First-principles data

When Ta<sub>4</sub>VW (space group P4mm) is calculated with HSE06 hybrid DFT (remark: doubtful: it includes the strain energy of another functional's geometry), the relative energy vs. Pmmm ordering is -1.293 meV/atom.